Computed values

r2SCAN run on Pt7HfSi2 [I4/mmm] finished: NN Pt–Si separation = 2.45 Å, NN Hf–Pt separation = 2.82 Å
r2SCAN run on NiRh2ScB [P4/mmm], +1.5% biaxial strain in the (110) plane finished: lattice parameter a = 4.107 Å, unit-cell edge length c = 3.915 Å, D_calc = 8.056 g/cc, mean nearest-neighbour distance = 2.172 Å, shortest bond length from B to its first coordination sphere = 1.957 Å, first-shell B bond distance (max.) = 2.054 Å
r2SCAN run on TaZr2Si2(310) surface [P4/mbm] finished: surface energy = 2.48 J/m2
r2SCAN run on Al/CdSe(10-10) contact finished: interface energy E_int = 0.56 J/m2
r²SCAN+rVV10 run on Bi2Ge3Se6 [R3m] finished: phonon free energy Fph(50 K) = 19 meV per atom, phonon free energy Fph(100 K) = 12 meV per atom, phonon free energy Fph(200 K) = -16 meV per atom, phonon free energy Fph(298 K) = -55 meV per atom, phonon free energy Fph(600 K) = -222 meV per atom, phonon free energy Fph(1000 K) = -502 meV per atom
r2SCAN run on LuCsTe2 [R-3m] finished: reciprocal of the direction-averaged inverse hole effective mass = 0.344 m0
r2SCAN run on CoHf3Y3Te2 [P-62m] finished: unscreened intraband plasma energy = 2.21 eV, smallest principal Drude plasma energy ħω_p = 1.46 eV, lowest volume plasmon energy Ep = 16.62 eV, absorptance averaged over the solar spectrum in the opaque limit = 51 %, visible light transmittance of a 10 nm film = 30 %, width of the hyperbolic frequency range = 0.00 eV
r2SCAN run on La2Pd2O7 [Fd-3m] finished: one-dimensional r.m.s. amplitude of vibration of lanthanum atoms at 298 K = 0.078 Å, one-dimensional r.m.s. amplitude of vibration of palladium atoms at 298 K = 0.053 Å, one-dimensional r.m.s. amplitude of vibration of oxygen atoms at 298 K = 0.077 Å
r2SCAN run on Pt3MgSr2Ge4 [P-4m2] finished: width of the hyperbolic frequency range = 0.00 eV, average interband dielectric loss factor ε″ over the 800–2500 nm band = 29
r2SCAN run on NiFe2Mo [I-4m2] finished: bulk modulus B = 201 GPa
r²SCAN0 run on wolframite-type zinc tungsten oxide finished: highest Γ-point phonon frequency including LO-TO splitting = 951 cm⁻¹
r²SCAN+rVV10 run on C13H22B2N2Zn [P-1] finished: NN H–C separation = 1.08 Å, NN H–B separation = 1.21 Å, NN N–C separation = 1.34 Å, first-neighbor distance r(C–C) = 1.38 Å, NN H–Zn separation = 1.76 Å
r2SCAN run on Al2PtPd8 [C2/m] finished: number of 4d electrons per palladium atom in filled states = 9.3, centroid of the occupied Pd 4d PDOS (EF = 0) = -2.74 eV, number of 5d electrons per platinum atom in filled states = 9.0, centroid of the occupied Pt 5d PDOS (EF = 0) = -3.27 eV, number of 3p electrons per aluminum atom in filled states = 2.0, centroid of the occupied Al 3p PDOS (EF = 0) = -4.03 eV
r2SCAN run on NaGeSbO5 [C2/c], at 600 K finished: lattice thermal conductivity along the a axis = 2.0 W m⁻¹ K⁻¹, phonon thermal conductivity along b = 1.7 W m⁻¹ K⁻¹, lattice part of the thermal conductivity along c = 2.1 W m⁻¹ K⁻¹
r²SCAN+rVV10 run on In4ICl3 [Cmmm] finished: electron effective mass m* = 0.33 m0
r2SCAN run on CaAu2ZnGa2 [P-3m1] finished: wavelength of the dip in R(λ) = 410 nm, reflectivity at the bottom of the spectral dip = 55 %
r2SCAN run on LaCoRuGe2 [I-4m2] finished: modulus of rigidity = 71 GPa, E-modulus = 178 GPa
r2SCAN run on Pd6NbMg(001) surface [P4/mmm], top layer MgPd, then 2 Pd finished: work function = 4.22 eV
r²SCAN+rVV10 shifted to the HSE06 gap run on ZnAcKS3 [P2_1/m] finished: photon energy at which the direct absorption coefficient reaches 1 μm⁻¹ = 3.77 eV, theoretical absorption edge offset above Eg = 0.17 eV, photon energy at which the direct absorption coefficient reaches 10 μm⁻¹ = 4.34 eV, direct absorption coefficient at 589 nm = 0.00 per μm, photovoltaic efficiency limit of a 0.5 μm film from direct optical transitions = 0.4 %
r2SCAN run on Pt2Pd5Mg [Pbam] finished: ε′(633 nm) = -15, imaginary permittivity ε″ at 633 nm = 21
r²SCAN+rVV10 run on BaIrBi3 [Pmn21] finished: average partial charge on barium by Bader partitioning = 1.25 e, average partial charge on iridium by Bader partitioning = -0.99 e, average partial charge on bismuth by Bader partitioning = -0.09 e
r²SCAN+U run on orthorhombic bismuth chromite finished: bulk modulus B = 191 GPa
PBEsol run on AlCuLa4 [P4/mmm] finished: lowest optical-branch frequency at the BZ center (negative for an imaginary mode) = 40.58 cm⁻¹
HSE12s run on Zr8Sn3Ge [I4mm] finished: atomic volume = 22.2 A^3/atom